DFT results

Cu3BiSe4 [Pmn2_1, #31], temperature: 300 K by r2SCAN meta-GGA -> median free path of the heat carriers 12 nm, median heat-carrier speed 1.4 km/s, thermal-conductivity-weighted median phonon lifetime 12 ps
Al2CaBa2P4 [C2/m, #12], temperature: 300 K by r2SCAN+rVV10 -> median free path of the heat carriers 31 nm, median heat-carrier speed 2.5 km/s, thermal-conductivity-weighted median phonon lifetime 13 ps
AcHS [P6_3/mmc, #194], temperature: 300 K by r2SCAN meta-GGA -> median free path of the heat carriers 39 nm, median heat-carrier speed 2.2 km/s, thermal-conductivity-weighted median phonon lifetime 18 ps
V2OF5 [P1], at 600 K by r2SCAN+U -> median free path of the heat carriers 6.1 nm, median heat-carrier speed 3.1 km/s, thermal-conductivity-weighted median phonon lifetime 1.8 ps